| crystal | space group | method | result |
|---|---|---|---|
| Ca4MgRu | C2/c | r2SCAN meta-GGA | Neel temperature 174 K; mean field temperature 493 K; Curie Weiss temperature 439 K; magnon bandwidth 601 meV; fastest magnon speed 40 km/s |
| C18H30O24Zn3 | C2 | HSE06 hybrid DFT | theoretical band gap 4.40 eV |